Calculated properties

compound, space group, theory, result, expt.
K₃B₆O₁₀Cl, R3m, r2SCAN, shear elastic modulus 36.8 GPa; tensile modulus 90.9 GPa; Poisson's ratio (μ) 0.23; density ρ 2.42 g/cc; bulk modulus B 53.6 GPa; Ranganathan–Ostoja-Starzewski anisotropy index 1.7, "density 2.428 g/cm³ (calculated from X-ray cell, X-ray diffraction)"
SnAs₃Te₆, P2₁/m, r2SCAN+rVV10, shear elastic modulus 12.0 GPa; tensile modulus 30.9 GPa; Poisson's ratio (μ) 0.29; density ρ 6.01 g/cc; bulk modulus B 21.8 GPa; Ranganathan–Ostoja-Starzewski anisotropy index 1.7, -
Sc₂Mg₂AgAu₂Zn, P4̄m2, r2SCAN, shear elastic modulus 36.8 GPa; tensile modulus 97.5 GPa; Poisson's ratio (μ) 0.32; density ρ 8.04 g/cc; bulk modulus B 92.0 GPa; Ranganathan–Ostoja-Starzewski anisotropy index 1.6, -
YMg2Pt9, P4/mmm, r2SCAN, shear elastic modulus 78.4 GPa; tensile modulus 208 GPa; Poisson's ratio (μ) 0.32; density ρ 16.5 g/cc; bulk modulus B 197 GPa; Ranganathan–Ostoja-Starzewski anisotropy index 0.38, -
LiCN, Pnma, r2SCAN+rVV10, shear elastic modulus 5 GPa; tensile modulus 12 GPa, -
YCoNiGa2, I-4m2, r2SCAN, shear elastic modulus 44.3 GPa; tensile modulus 117 GPa; Poisson's ratio (μ) 0.32; density ρ 7.09 g/cc; bulk modulus B 109 GPa; Ranganathan–Ostoja-Starzewski anisotropy index 0.18, -
WO₂F₂, Cmcm, r2SCAN+rVV10, shear elastic modulus 41.0 GPa; tensile modulus 98.3 GPa; Poisson's ratio (μ) 0.20; density ρ 6.78 g/cc; bulk modulus B 36.3 GPa; Ranganathan–Ostoja-Starzewski anisotropy index 2.2, -
RuPtGa₂, P4/mmm, r2SCAN, shear elastic modulus 74.6 GPa; tensile modulus 200 GPa; Poisson's ratio (μ) 0.34; density ρ 12.9 g/cc; bulk modulus B 213 GPa; Ranganathan–Ostoja-Starzewski anisotropy index 0.28, -
Mg₂Ag₅Sn, P4/mmm, r2SCAN+rVV10, shear elastic modulus 20 GPa; tensile modulus 57 GPa, -
ZnAs, Pbca, r2SCAN+rVV10, shear elastic modulus 45 GPa; tensile modulus 113 GPa, -
ZrN, P63/mmc, r2SCAN, shear elastic modulus 175 GPa; tensile modulus 427 GPa, "ZrN (fcc, Fm-3m): Young's modulus 510 GPa; ZrN (rock salt, Fm-3m): shear modulus 153 GPa (average shear modulus)"
ordered InSb₀.₅P₀.₅, I4̄2d, r2SCAN+rVV10, shear elastic modulus 27.6 GPa; tensile modulus 71.2 GPa; Poisson's ratio (μ) 0.29; density ρ 5.35 g/cc; bulk modulus B 56.9 GPa; Ranganathan–Ostoja-Starzewski anisotropy index 0.64, -